Q: What does mBEEF give for Rb2AgHoF6 [P4/mcc] (remark: doubtful: it includes the strain energy of another functional's geometry)?
A: The energy per atom referenced to the I4/m atomic arrangement is 27.87 meV per atom.